At the r2SCAN and PBEsol+U level, Cr₄Se₃S₃ (R3) shows a strongest IR peak position of 336 1/cm, an intensity of the strongest IR band of 1277 km/mol, a sum of IR intensities of 3309 km/mol and a maximum polar LO phonon wavenumber of 354 1/cm.

According to DFT-r2SCAN, VPd2Pt4 (C2/m) has a V 3d contribution to N(EF) in states per eV per V atom of 1.61, a Pd 4d contribution to N(EF) in states per eV per Pd atom of 0.57 and a Pt 5d contribution to N(EF) in states per eV per Pt atom of 0.77.

At the DFT-r2SCAN level, Zr2Co12P7 (P-6) shows a bulk modulus K of 232 GPa.

According to r2SCAN+U, Mo₄O₁₁ (P1) has a me* along [11̄0] of 0.32 m_e, an electron effective mass at 15° from [110] of 6.9 m_e and an electron effective mass at 9° from the normal to the ab plane of 23 m_e.

According to r2SCAN+rVV10, Fm3̄m TiC (100) with a P3̄m1 Ca(OH)₂ (0001) overlayer (remark: this method missed its lab check) has a zero-frequency relative permittivity of the film's bulk crystal in the out-of-plane direction of 4.34 and a bulk electronic dielectric constant of the film material normal to the interface of 2.49.

At the WC level, Hf₂N₂Te (Immm) shows a formation enthalpy of -1.69 eV per atom.

At the harmonic phonons (r2SCAN, with PBEsol+U's Born charges) level, Na2MnGeO4 (Pc) shows a r2SCAN-calculated lowest optical vibrational frequency at Γ (minus sign for imaginary modes) of 95 1/cm, a maximum Γ-point phonon frequency ω_max (r²SCAN, no non-analytic term correction) of 755 1/cm, a lowest r2SCAN phonon frequency at zone-boundary points q = G/2 (negative if imaginary) of 63 1/cm, a most negative vibrational frequency with the r2SCAN meta-GGA (0 if all frequencies are real) of 0 1/cm, a highest lattice vibrational frequency from the r2SCAN meta-GGA of 782 1/cm and a mean phonon wavenumber at the r²SCAN level of 328 1/cm.

At the r2SCAN+rVV10 level, Y₆ScSe₈ (Fm3̄m) shows an ε2^inter(0.5 eV) of 13, an ε2^inter(0.75 eV) of 9.4, an ε2^inter(1 eV) of 3.7, an ε2^inter(1.25 eV) of 1.5, an ε2^inter(1.5 eV) of 1.2 and an ε2^inter(2 eV) of 1.7.

According to DFT-r2SCAN, Ag₃Sn₄ (P3̄m1) has a mean atomic volume of 23.9 A^3/atom.

At the r2SCAN with HSE06 band edges level, a strontium antisite on the barium site (Sr_Ba) in BaSr₃O₄ (Cmmm) (at the allowed chemical potentials that minimize its formation energy) (remark: Its formation energy is below zero at every Fermi level, so either the crystal takes up this defect in bulk, or a competing phase that would limit it isn't listed) shows a formation energy for EF in the middle of the band gap of -0.36 eV.

At the r2SCAN+U level, Cs3SrPu2Br9 (P-3m1) shows a Br 4p orbital occupancy per atom of 5.5 and a barycentre of the filled part of the Br 4p band referenced to the valence band edge Ev of -5.17 eV.

According to DFT-r2SCAN, Nb₄CuSi (P4/mcc) has a temperature coefficient of resistance (TCR) at 300 K of 0.36 % per K, an electrical resistivity at 77 K of 11 μΩ cm, a 300 K resistivity of a 8 nm line along the most conductive of the three axes of 51 μΩ cm, a current-weighted MFP at 300 K of 2.2 nm, a Drude lifetime τD at T = 300 K of 6.5 fs and a Wiedemann–Franz electronic thermal conductivity at 300 K of 10 W/(m K).